- Bi2SnHg in Pm-3m: HISS density of states N(E) averaged over approximately EF ± 0.4 eV 0.471 states/eV per atom
- Au2MgF8 in P2_1/c, free holes: HSE06 with spin–orbit coupling (remark: The holes are so heavy that they may hop rather than move in bands, which the calculation assumes) maximum power factor per unit relaxation time (PF/τ) at 300 K 19 ×10¹⁰ W/(m K² s), maximum power factor per unit relaxation time (PF/τ) at 600 K 26 ×10¹⁰ W/(m K² s), maximum power factor per unit relaxation time (PF/τ) at 900 K 25 ×10¹⁰ W/(m K² s)
- ordered AlTe0.25Se0.5S0.25 in Pm: r2SCAN+D3(BJ) E_form -0.76 eV/atom
- SnRh2Ba in Pmmn: r²SCAN intensity reflection coefficient at 450 nm 53 %, intensity reflection coefficient at 550 nm 48 %, intensity reflection coefficient at 633 nm 51 %, intensity reflection coefficient at 650 nm 51 %
- Ga4PtRh7 in P-1: r²SCAN calculated band gap 0.00 eV
- Sn3NiLa3 in C2/m: r²SCAN density of states at the Fermi level 0.63 per eV per atom
- BC20BrF14 in P-1: r2SCAN+rVV10 ΔE_hull 418 meV per atom, cohesive energy per atom 5.54 eV/atom, calculated density 2.22 g cm⁻³
- Pu2SOCl2 in P-4m2: GGA-PBEsol volume per atom 20.5 Å3/atom